With DFT-r2SCAN, we obtain for a CaSi/Si(001) stack, with S segregation an interface energy of 0.25 J/m².

Calculations on an aluminum substitutional on zirconium neighboring a gallium substitutional on zirconium in monoclinic zirconia in P21/c with DFT-r2SCAN yield a lowest energy found relative to the nearest pair (charge -2, 4.56 Å apart) of 0.13 eV.

With r2SCAN+rVV10, we obtain for CeI2Br6 in C2/c a distance to the next valence band of 0.09 eV.

With r2SCAN+U, we obtain for PuFeF6 in P-1 a volume of 15.3 Å³/atom.

Calculations on Al4Pd3Ni in P4/mmm with DFT-r2SCAN yield a nearest neighbours (Ni–Al) of 2.52 Å and a nearest neighbours (Pd–Al) of 2.63 Å.

With DFT-r2SCAN, we obtain for In6NP4As in P3m1 (pressure: 1 GPa) (remark: without LO-TO splitting) a highest zone-center phonon of 508 cm-1.

With DFT-HSE06, we obtain for WAc3O7 in Cmcm a calculated band gap of 1.38 eV.

Calculations on BaRbPTe4 in P21/m with r2SCAN+rVV10 yield an electrons per atom (filled shells, Te 5s) of 1.9, a band centre from the valence band top (filled shells, Te 5s) of -10.36 eV, an electrons per atom (filled shells, Te 5p) of 4.6 and a band centre from the valence band top (filled shells, Te 5p) of -1.84 eV.

Calculations on SnZn2Te4 in P-42m with r2SCAN+rVV10 yield a vibrational free energy (50 K) of 20 meV/atom, a vibrational free energy (100 K) of 13 meV/atom, a vibrational free energy (200 K) of -15 meV/atom, a vibrational free energy (298 K) of -55 meV/atom, a vibrational free energy (600 K) of -220 meV/atom and a vibrational free energy (1000 K) of -500 meV/atom.

Calculations on a gallium interstitial in wurtzite gallium arsenide (in the growth limit that most favours this defect) with r2SCAN with HSE06 band edges (remark: further charges may be stable) yield a formation energy with Fermi level in mid gap of 2.30 eV.

With r2SCAN with HSE06 band edges, we obtain for interstitial Te in Na2Te2O5 in C2/c (remark: further charges may be stable) an emission width at 300 K (electron capture at charge +2) of 0.65 eV.

With DFT-r2SCAN, we obtain for Mo3NbB4 in Amm2 a states at the Fermi level per eV per atom of its element (Nb 4d) of 0.46, a states at the Fermi level per eV per atom of its element (Mo 4d) of 0.73 and a states at the Fermi level per eV per atom of its element (B 2p) of 0.084.

With PET-OMat-S (machine-learned potential), we obtain for Hf2InGa in P4/mmm a lowest optical phonon at the zone centre (negative if imaginary) of 76.51 cm⁻¹.

Calculations on Sn6Te5 in C2/m with DFT-r2SCAN yield a formation energy of -0.09 eV/atom.

Calculations on a (10-1)-oriented surface of Ru2Ca4O9 in P21/c (terminated by CaO0.5 (out of Ca3O), with half a layer of O, 3 O, CaRu2, 3 O, O and Ca3O beneath, from the bulk band edges) with DFT-HSE06 yield a surface electron affinity of 2.73 eV.

Calculations on Ba3Pd4Bi2 in C2/m with r2SCAN+rVV10 yield a reflectance (450 nm) of 40 %, a reflectance (550 nm) of 43 %, a reflectance (633 nm) of 44 % and a reflectance (650 nm) of 44 %.

Calculations on Cu2Pd6Mg in P42/mnm with DFT-r2SCAN yield a nearest neighbours (Mg–Pd) of 2.64 Å and a nearest neighbours (Pd–Cu) of 2.66 Å.

Calculations on V on Ge's site in Ca2Ge7O16 in P-4b2 (site 4g at 0.37 0.87 0) with DFT-HSE06 yield a zero phonon line (electron capture at charge +1) of 3.40 eV, a relaxation energy (electron capture at charge +1) of 1.03 eV, a mean phonon energy (electron capture at charge +1) of 86 meV, a lower bound on the Huang Rhys factor (electron capture at charge +1) of 12.0, a classical barrier to nonradiative capture (electron capture at charge +1) of 1.37 eV and an emission peak if radiative (electron capture at charge +1) of 2.37 eV.

With DFT-HSE06, we obtain for LiY2RuO6 in C2/m (at 5 GPa) a largest spin moment on one atom of 2.144 μB.

With r2SCAN+rVV10 with HSE06 band edges, we obtain for tetragonal MnPd(101)/orthorhombic AlInN2(010) [wurtzite (10-10)] (remark: this method failed a lab check: a barrier's change between two metals on one substrate) an electron barrier of 0.83 eV and a hole barrier of 1.69 eV.

Calculations on CaAlO4B in Ccc2 with DFT-r2SCAN yield a spontaneous polarisation of 9.2 μC/cm², a switching barrier upper bound of 2.2 meV/atom, a polar well depth upper bound of 2.2 meV/atom, an ideal switching field upper bound of 4.6 MV/cm and a non-polar reference's energy above the crystal of 2.2 meV/atom.

Calculations on AgNi2Mg3 in P4/mmm with DFT-r2SCAN yield a wavelength (dip in reflectance) of 520 nm and a reflectance (dip in reflectance) of 53 %.

With DFT-r2SCAN, we obtain for GaPdIrSc in I-4m2 a width of hyperbolic range of 0.00 eV and a mean interband ε2 from 800 to 2500 nm of 25.

Calculations on BiScP2O8 in P-3m1 with DFT-r2SCAN yield an energy above hull of 93 meV/atom, a cohesive energy of 5.52 eV/atom, a density of 4.72 g/cm³ and a formation energy with spin-orbit coupling of -2.486 eV/atom.